First-principles data

## mullite-type Al5O6(BO3)
r²SCAN results
E_hull: 0.0 meV per atom
cohesive energy of the solid: 6.51 eV/atom
density: 2.94 g/cc
experiment: density 2.92 g/cm³ (ceramic, 99% dense)